ReP3 in Pnma | hybrid DFT (HSE06) | calculated band gap 0.6 eV
Cd2V2O7 in C2/m | hybrid DFT (HSE06) | calculated band gap 4.0 eV